Computed values

tetragonal BaFe2S4 (space group P4/nbm)
functional: DFT-r2SCAN
volume of the conventional unit cell: 347.9 Å³
number of atoms in the cell: 14

tetragonal Ag15Be8AuGe8O32 (space group I-4)
functional: DFT-HSE06
unit cell volume (128 atoms): 1519 Å³